Calculated properties

Task: estimate the DFT (r2SCAN) result for the (001) facet of scheelite-type KTcO4 in I41/a (6.3 Å thick layer).
Answer: surface electron affinity 4.0 eV

Q: What does hybrid DFT (HSE06) give for the (110) facet of LiZnPO4·H2O in Pna21 (outermost layer H, subsurface O, a half layer of Li2H4, O, O, H and ZnPO2, from the bulk band edges)?
A: The surface electron affinity is 1.7 eV.

Q: What does r2SCAN+U give for the (111) facet of InMoO4 in Cmmm (outermost layer O, subsurface O and InMo, from the bulk band edges)?
A: The surface electron affinity is 4.4 eV.

Task: estimate the DFT-PBEsol result for the (10-10) facet of CaZnO2 in P3121 (6.3 Å thick layer).
Answer: surface electron affinity 2.5 eV

Task: estimate the hybrid DFT (HSE06) result for the (102) facet of chalcopyrite AgGaSe2 in I-42d (outermost layer Se, subsurface Ag2Ga2Se2, from the bulk band edges).
Answer: surface electron affinity 4.6 eV

Task: estimate the DFT (r2SCAN) result for the (001) facet of DyAgSe2 in P212121 (outermost layer Se, subsurface DyAg, Se and Se, from the bulk band edges) (remark: 4f levels left out).
Answer: surface electron affinity 4.4 eV

Task: estimate the hybrid DFT (HSE06) result for the (001) facet of RhVO4 in Cmcm (outermost layer a half layer of Rh, subsurface O, from the bulk band edges).
Answer: surface electron affinity 4.4 eV

Task: estimate the HISS result for the (11-20) facet of GaAlBi2 in R3m (6.7 Å thick layer) (remark: doubtful).
Answer: surface electron affinity 4.4 eV

Task: estimate the HSE12s result for a neutral O vacancy (site 5 of 5) in a sheet of B2S2O9 (calculated in a cell of 52 atoms) (remark: doubtful).
Answer: electron affinity 2.1 eV

Q: What does DFT (r2SCAN) give for the (10-10) facet of hexagonal LaPO4 (outermost layer 2 O, subsurface 2 O and La2P2, from the bulk band edges)?
A: The surface electron affinity is 2.0 eV.

Q: What does r2SCAN+rVV10 give for the (100) facet of In3AlSb4 in P-43m (outermost layer a half layer of In, subsurface 2 Sb, from the bulk band edges)?
A: The surface electron affinity is 4.0 eV.

Q: What does hybrid DFT (HSE06) give for the (110) facet of alpha-NiMoO4 in C2/m (outermost layer a half layer of O, subsurface Mo, from the bulk band edges)?
A: The surface electron affinity is 4.6 eV.

Q: What does hybrid DFT (HSE06) give for the (100) facet of SrB2C2 in P4/mbm (5.4 Å thick layer)?
A: The surface electron affinity is 2.4 eV.

Task: estimate the hybrid DFT (HSE06) result for the (10-11) facet of SrIrTeO6 in P312 (outermost layer 2 O, subsurface Ir, from the bulk band edges).
Answer: surface electron affinity 4.4 eV

Q: What does r2SCAN+rVV10 give for the (001) surface of Mg4Te3Se in P-4m2 (ending in half a plane of Mg over Te, Mg, Te, Mg and Se, from the bulk band edges)?
A: The surface electron affinity is 3.1 eV.

Task: estimate the r2SCAN+rVV10 result for the (100) facet of Ba3SnP3 in P21/c (outermost layer a half layer of Ba, subsurface P, from the bulk band edges).
Answer: surface electron affinity 1.1 eV

Task: estimate the r2SCAN+rVV10 result for the (1-10) facet of C22H18CuN10O14S4 in P-1 (outermost layer O, subsurface a half layer of O2N2H2, H, C2O and N, from the bulk band edges).
Answer: surface electron affinity 4.7 eV

Task: estimate the DFT (r2SCAN) result for the (110) surface of GaTaF6 in Fm-3m (ending in 2 F over GaTaF2, from the bulk band edges).
Answer: surface electron affinity 3.6 eV

Task: estimate the r2SCAN+rVV10 result for the (001) facet of Ca3MgTe4 in P4/mmm (outermost layer MgTe, subsurface CaTe, from the bulk band edges).
Answer: surface electron affinity 3.7 eV

Task: estimate the DFT-PBEsol result for the (010) facet of Zr2N2O in C2/m (6.4 Å thick layer).
Answer: surface electron affinity 3.2 eV

Task: estimate the r2SCAN+rVV10 result for the (110) surface of AgGaGeSe4 in I-4 (ending in half a plane of Se over AgGaSe2, from the bulk band edges).
Answer: surface electron affinity 5.0 eV

Q: What does hybrid DFT (HSE06) give for the (010) facet of BaAl2O4 in P212121 (outermost layer Ba2O2, subsurface 2 Al, from the bulk band edges)?
A: The surface electron affinity is 0.2 eV.

Task: estimate the N12 result for the (11-20) surface of Al2B2P3As in P3m1 (8.8 Å film).
Answer: surface electron affinity 3.9 eV

Task: estimate the hybrid DFT (HSE06) result for the (10-10) facet of BeZn2STe2 in P63mc (6.9 Å thick layer).
Answer: surface electron affinity 3.2 eV